MgHfRhZn (F-43m)
functional: DFT-r2SCAN
mean net atomic charge of Mg from Bader analysis: 1.58 e
mean net atomic charge of Hf from Bader analysis: 1.47 e
mean net atomic charge of Rh from Bader analysis: -2.15 e
mean net atomic charge of Zn from Bader analysis: -0.90 e

CuGaAl2 (#63)
functional: DFT-r2SCAN
mean net atomic charge of Cu from Bader analysis: -2.08 e
mean net atomic charge of Ga from Bader analysis: 0.03 e
mean net atomic charge of Al from Bader analysis: 1.03 e

Ba5Au2Ga (#140)
functional: DFT-r2SCAN
mean net atomic charge of Ba from Bader analysis: 0.98 e
mean net atomic charge of Au from Bader analysis: -1.43 e
mean net atomic charge of Ga from Bader analysis: -2.00 e

C7H4N3OTl (#14)
functional: r2SCAN+rVV10
mean net atomic charge of Tl from Bader analysis: 0.79 e
mean net atomic charge of C from Bader analysis: 0.38 e
mean net atomic charge of O from Bader analysis: -0.69 e
mean net atomic charge of N from Bader analysis: -1.03 e
mean net atomic charge of H from Bader analysis: 0.09 e

Al(OH)2Br·2H2O (#15)
functional: r2SCAN+rVV10
mean net atomic charge of Al from Bader analysis: 2.61 e
mean net atomic charge of O from Bader analysis: -1.39 e
mean net atomic charge of H from Bader analysis: 0.61 e
mean net atomic charge of Br from Bader analysis: -0.71 e

La6AgIn5 (#65)
functional: DFT-r2SCAN
mean net atomic charge of La from Bader analysis: 1.23 e
mean net atomic charge of Ag from Bader analysis: -1.09 e
mean net atomic charge of In from Bader analysis: -1.26 e

TiPd6Tl (#123)
functional: DFT-r2SCAN
mean net atomic charge of Ti from Bader analysis: 1.61 e
mean net atomic charge of Pd from Bader analysis: -0.34 e
mean net atomic charge of Tl from Bader analysis: 0.43 e

LaMg2Au2Ge2 (#166)
functional: DFT-r2SCAN
mean net atomic charge of La from Bader analysis: 1.53 e
mean net atomic charge of Mg from Bader analysis: 1.58 e
mean net atomic charge of Au from Bader analysis: -1.55 e
mean net atomic charge of Ge from Bader analysis: -0.79 e

Ba7Sr2 (#162)
functional: DFT-r2SCAN
mean net atomic charge of Ba from Bader analysis: 0.15 e
mean net atomic charge of Sr from Bader analysis: -0.46 e

La4RuPt2 (#55)
functional: DFT-r2SCAN
mean net atomic charge of La from Bader analysis: 1.30 e
mean net atomic charge of Ru from Bader analysis: -1.82 e
mean net atomic charge of Pt from Bader analysis: -1.69 e

Sb2O3 (#12)
functional: r2SCAN+rVV10
mean net atomic charge of Sb from Bader analysis: 1.95 e
mean net atomic charge of O from Bader analysis: -1.30 e

K5NaF6 (#12)
functional: DFT-r2SCAN
mean net atomic charge of K from Bader analysis: 0.87 e
mean net atomic charge of Na from Bader analysis: 0.90 e
mean net atomic charge of F from Bader analysis: -0.87 e